DFT results

According to HSE06, barium titanium nitride (BaTiN2) (P4/nmm, No. 129) has a computed band gap of 1.72 eV.
At the HSE06 level, TaUO5F (P21/c, No. 14) shows a computed band gap of 3.93 eV.
According to HSE06, potassium sodium zinc phosphide (K2NaZn3P3) (P-62m, No. 189) has a computed band gap of 1.54 eV.
According to PBEsol, the Ti-W-Rh-Cu compound TiWRhCu (P4mm, No. 99) has a computed band gap of 0.00 eV.
At the HSE06 level, Ba2AsI (R-3m, No. 166) shows a computed band gap of 1.81 eV.
According to vdW-DF-cx, the Au-In-Sn compound AuIn2Sn (P-6m2, No. 187) has a computed band gap of 0.00 eV.
At the r2SCAN level, delta-Y2S3 shows a computed band gap of 1.87 eV. In experiments on it, the band gap is 2.58 eV (monoclinic).
At the r²SCAN+rVV10 level, V2NaO2F5 (I4/mmm, No. 139) shows a computed band gap of 2.18 eV.
At the HSE06 level, lithium scandium copper arsenide (Li2ScCuAs2) (P3m1, No. 156) shows a computed band gap of 0.14 eV.
According to GW (G₀W₀@PBEsol), zinc-blende AlP (F-43m) (at 0.5 GPa) has a computed band gap of 2.27 eV. Experiment gives AlP (F-43m) at ambient pressure a band gap of 2.42 eV (298 K).
According to DD-r²SCANH with spin-orbit coupling, beryllium indium telluride (Be2In2Te5) (C2, No. 5) has a computed band gap of 1.90 eV.
At the r2SCAN level, the Li-Mg-Sn compound LiMgSn (F-43m, No. 216) shows a computed band gap of 0.00 eV.
According to GW (G₀W₀@LDA), B2NP (P-4m2) (+3% uniaxial strain along [001]) has a computed band gap of 1.74 eV.
According to DD-r²SCANH with spin-orbit coupling, quartz-type GeO2 has a computed band gap of 7.50 eV. As measured, it has a band gap of 6.6 eV (hexagonal, quartz type).
At the DD-r²SCANH with spin-orbit coupling level, As2O3 (Cmc21, No. 36) shows a computed band gap of 6.15 eV. In the lab, As2O3 (phase not stated) shows a band gap of 4.0 eV (approximate value).
According to GFN1-xTB (tight binding), beta-SiC (at 15 GPa) has a computed band gap of 1.88 eV. Experiment gives SiC (3C, F-43m) at ambient pressure a band gap of 2.2 eV (bulk).